Within PET-OMat-S (machine-learned potential), Ta2NbVN4 in Pmm2 is found to have a lowest q = 0 optical phonon frequency ν_opt (minus sign if imaginary) of 179.2 1/cm.

trigonal BaMgHg₂Al₂ in P-3m1, #164 was studied in HSE06, where its lowest q = 0 optical phonon frequency ν_opt (minus sign if imaginary) equals 30.11 1/cm.

Within SevenNet-l3i5+D3(BJ) (machine-learned potential), stannite Cu₂CdSiTe₄ is found to have a lowest q = 0 optical phonon frequency ν_opt (minus sign if imaginary) of 40.93 1/cm.

Within PET-OMAD-S (machine-learned potential), Cu4CdAl in C2/m is found to have a lowest q = 0 optical phonon frequency ν_opt (minus sign if imaginary) of 54.98 1/cm.

monoclinic Ti₂PtS₄Se₂ in C2/m, #12 (fixed Sn₂PtS₄Se₂ cell) was studied in r2SCAN+D3(BJ), where its lowest q = 0 optical phonon frequency ν_opt (minus sign if imaginary) equals -36.98 1/cm.

Within SevenNet-l3i5 (machine-learned potential), trigonal CsAg₂ScP₂O₈ in P-3m1, #164 is found to have a lowest q = 0 optical phonon frequency ν_opt (minus sign if imaginary) of -151.1 1/cm.

orthorhombic B₂NP in Pmn2₁, #31 (under 12 GPa) was studied in r2SCAN, where its lowest q = 0 optical phonon frequency ν_opt (minus sign if imaginary) equals 229.5 1/cm.

Within r2SCAN, tetragonal BaCuInSi₂ in I-4m2, #119 is found to have a lowest q = 0 optical phonon frequency ν_opt (minus sign if imaginary) of 39.62 1/cm.

cubic perovskite BaMoO₃ in Pm-3m, #221 was studied in HSE12s+SOC, where its lowest q = 0 optical phonon frequency ν_opt (minus sign if imaginary) equals 148.8 1/cm.

Within HSE06, AgSeF6 in Fm-3m is found to have a lowest q = 0 optical phonon frequency ν_opt (minus sign if imaginary) of 34.96 1/cm.

Within HSE06, AgCuCdSiSe4 in I-4 (+3.6% uniaxial strain along [110], other dimensions held) is found to have a lowest q = 0 optical phonon frequency ν_opt (minus sign if imaginary) of 40.61 1/cm.

Within SevenNet-0 (machine-learned potential), tetragonal Zr₂GaSb₃ in P-4m2, #115 (applied [100]–[001] shear of +1.2%) is found to have a lowest q = 0 optical phonon frequency ν_opt (minus sign if imaginary) of 41.74 1/cm.